Computed values

We ran PBEsol on NaIn2I3 (Immm) (-1.5% biaxial strain in the (010) plane) and found that its lowest optical phonon at the zone centre (negative if imaginary) is 11.31 cm⁻¹, its mean electronic relative permittivity is 6.787 and its long-wavelength refractive index (mean over directions) is 2.605.
When In<sub>2</sub>AuYb (#63) is calculated with r²SCAN, the bulk modulus is 71 GPa.
We ran HSE06 on Ba<sub>2</sub>AlNbO<sub>6</sub> (barium aluminum niobate) (#225) and found that its lowest optical phonon at the zone centre (negative if imaginary) is 137.9 cm⁻¹.
We ran r2SCAN+U shifted to the HSE06 gap on Fe4As5O13 (P-1) and found that its refractive index at long wavelengths is 2.11, its electronic permittivity is 4.44, its refractive index at 589 nm is 2.23, its birefringence at long wavelengths is 0.072, its birefringence at 589 nm is 0.069 and its onset of direct absorption at 1 per μm is 1.65 eV.
When Pd<sub>4</sub>Zr<sub>3</sub>Ge<sub>2</sub>Si<sub>2</sub> (#71) is calculated with r²SCAN, the quadrupole coupling size (Ge) is 41.8 MHz, the highest NQR line (Ge) is 6.96 MHz, the field gradient Vzz (Si) is -1.72 ×10²¹ V/m² and the field gradient's asymmetry (Si) is 0.28.
When Ti<sub>4</sub>Sc<sub>2</sub>Ge<sub>3</sub>N<sub>3</sub> (#15) is calculated with r²SCAN, the mean Bader charge (Sc) is 1.60 e, the mean Bader charge (Ti) is 1.50 e, the mean Bader charge (Ge) is -1.14 e and the mean Bader charge (N) is -1.93 e.
We ran r2SCAN with HSE06 band edges on the Va<sub>Li</sub> defect in LiSeF<sub>5</sub> (#9) (remark: further charges may be stable) and found that its transition level above valence band (0/-1) is 2.66 eV and its transition level below conduction band (0/-1) is 4.50 eV.
We ran HSE06 on K<sub>4</sub>HCl<sub>3</sub> (#65) and found that its calculated band gap is 5.1 eV.